Computed values

PBEsol+DMFT at 600 K, paramagnetic predicts that triclinic CuGd3O6 (space group P-1, no. 2) has a maximum instantaneous local moment along a single axis (DMFT) of 0.80 μ_B, a largest long-lived local moment along one axis in paramagnetic DMFT of 0.02 μ_B and a PM-phase electronic gap within DMFT of 1.26 eV. PBEsol+DMFT at 600 K, paramagnetic gives lithiophilite (MnLiPO4) a maximum instantaneous local moment along a single axis (DMFT) of 4.89 μ_B, a largest long-lived local moment along one axis in paramagnetic DMFT of 4.87 μ_B and a PM-phase electronic gap within DMFT of 5.7 eV.